First-principles data

| Crystal | Space group | Functional | Remark | Result |
|---|---|---|---|---|
| Sn<sub>5</sub>Te<sub>6</sub> | R-3m | optB86b-vdW | - | volume of the unit cell (hexagonal axes, Z = 3) 1057 Å³; volume per atom 32.03 Å³ |
| Pb<sub>2</sub>STe | R-3m | PET-OMAD-S (machine-learned potential) | - | volume of the conventional unit cell (hexagonal axes) 353.1 Å³; number of formula units Z 3 |
| BaPt<sub>2</sub>P<sub>2</sub> | P4/mmm | r²SCAN+rVV10 | - | volume of the conventional unit cell 101.2 Å³; number of formula units Z 1; volume per atom 20.25 Å³ |
| SrCa2Ag | P4mm | DFT (PBEsol) | - | cell volume V 137.9 Å³; number of formula units Z 1 |
| chalcopyrite lithium selenoindate | - | DFT-LDA | - | volume of the conventional unit cell 397.6 Å³; number of atoms in the cell 16 |
| InAl<sub>3</sub>P<sub>2</sub>As<sub>2</sub> | Cm | DFT (PBEsol) | - | unit cell volume 364.3 Å³; number of formula units Z 2 |
| selenium disulphide | R-3m | r²SCAN+D3(BJ) | - | unit cell volume (hexagonal axes, 9 atoms) 191.7 Å³ |
| YZnGe | P6<sub>3</sub>/mmc | r2SCAN meta-GGA | - | volume of the unit cell 241.4 Å³; number of atoms in the cell 12; volume per atom 20.12 Å³ |
| DyPtAl | Pnma | r2SCAN meta-GGA | - | cell volume V 233.4 Å³; number of atoms in the cell 12; volume per atom 19.45 Å³ |
| BiBeO<sub>2</sub>F | P4mm | r2SCAN meta-GGA | - | volume of the unit cell (5 atoms) 58.85 Å³ |
| KBa<sub>2</sub>InS<sub>4</sub> | Ama2 | r2SCAN meta-GGA | - | unit cell volume (32 atoms) 890.9 Å³; volume per atom 27.84 Å³ |
| SiC | Imm2 | Tersoff (force field) | doubtful: it relaxed to a cell whose proportions differ from the given one's by over 8% | volume of the unit cell 123.7 Å³; number of atoms in the cell 12 |
| Ag<sub>2</sub>Al | Cmcm | DFT (PBEsol) | - | volume of the conventional unit cell 192.7 Å³; number of formula units Z 4 |
| Y3In3Bi2O14 | C2 | SevenNet-0 (machine-learned potential) | - | conventional cell volume 612.8 Å³; number of atoms in the cell 44; volume per atom 13.93 Å³ |
| inverse Heusler Fe<sub>2</sub>RhGe | - | r2SCAN meta-GGA | - | volume of the conventional unit cell (16 atoms) 203.2 Å³ |
| CaGeSe<sub>2</sub> | Pm | MACE-MPA-0 (machine-learned potential) | - | unit cell volume (Z = 1) 102.9 Å³ |